DFT results

At the PET-OMat-S (machine-learned potential) level, BaCu3O4 (space group #65) ((010)-plane biaxial strain: +2%) (remark: without LO-TO splitting) shows a highest Γ-point phonon frequency of 510 1/cm. According to DFT-r2SCAN, AsP2O7 (space group #1) has a K_0 of 51 GPa. According to r2SCAN+U, LiGaV4O8 (space group #82) has a closest Ga–O contact distance of 1.88 Å, a closest V–O contact distance of 1.94 Å and a closest Li–O contact distance of 1.95 Å. At the r2SCAN with hybrid band edges level, a-HfZnO3/gallium nitride (remark: a learned potential made the glass) shows a valence band offset (barrier for holes from GaN into HfZnO3) of 0.839 eV. At the DFT-r2SCAN level, VCoP (space group #62) shows a N(E_F) of 0.074 per eV per atom. According to DFT-HSE06, RuAs3O9 (space group #2) has a theoretical E_gap of 2.48 eV. According to r2SCAN+rVV10, silicon(111) on copper indium sulfide (101), lattice match 3 has a shortest nearest-neighbour distance across the interface of 2.19 Å. At the a dielectric-dependent hybrid + spin-orbit coupling level, the junction between lanthanum scandate and La0.5Y0.5Al0.25Sc0.75O3 on a (001) NdScO3 substrate shows a valence band offset of LaScO3 with respect to La0.5Y0.5Al0.25Sc0.75O3 of -0.015 eV, a theoretical bandgap of LaScO3 of 6.184 eV and a theoretical bandgap of La0.5Y0.5Al0.25Sc0.75O3 of 6.323 eV. At the DFT-r2SCAN level, YMg2Ga3 (space group #164) shows an interband ε_2 at 3 eV of 14 and an interband ε_2 at 5 eV of 4.2. According to DFT-r2SCAN, Sc4SnN2Se (space group #187) (remark: doubtful) has a phonon resistivity ρ_ph parallel to c at room temperature of 438.0 micro-ohm cm. According to DFT-r2SCAN, BaAg (space group Pnma) has a barium electric field gradient (V_zz) of 5.68 ×10²¹ V/m², a (V_xx − V_yy)/V_zz at the Ba site of 0.84, an abs(C_Q) for Ba of 32.4 MHz, a highest nuclear quadrupole resonance frequency of barium of 18.0 MHz, a silver electric field gradient (V_zz) of 5.62 ×10²¹ V/m² and a (V_xx − V_yy)/V_zz at the Ag site of 0.80. According to r2SCAN+rVV10, La2PbSe (space group #141) has an interband ε_2 at 3 eV of 8.4 and an interband ε_2 at 5 eV of 8.3.